Calculated properties

r2SCAN run on Sr2Pd6Ge (P-3m1) finished: unscreened plasma energy of free electrons = 4.21 eV, least unscreened plasma energy over polarisations = 3.37 eV, lowest plasmon = 23.65 eV, plasmonic quality −ε1/ε2 at 633 nm = 0.05, sunlight absorbed by an opaque piece = 44 %, daylight through a 10 nm film = 29 %
r2SCAN run on Sc2PtGa (P21/m) finished: reflectance (450 nm) = 42 %, reflectance (550 nm) = 49 %, reflectance (633 nm) = 57 %, reflectance (650 nm) = 58 %
r2SCAN run on Hf3V8Al (R3m) finished: nearest neighbours (V–V) = 2.53 Å, nearest neighbours (Hf–V) = 3.02 Å, nearest neighbours (V–Al) = 3.02 Å
r2SCAN run on AgPdS4 (P2/c) finished: resistivity times mean free path along worst axis = 39.0 ×10⁻¹⁶ Ω m²